{"compound": "Y4In5Se3", "space_group": "C2/m", "method": "BLYP", "remark": "doubtful: it includes the strain energy of another functional's geometry", "mixing enthalpy with respect to R-3m In3Se and R-3m Y3Se [meV per atom]": -366.0}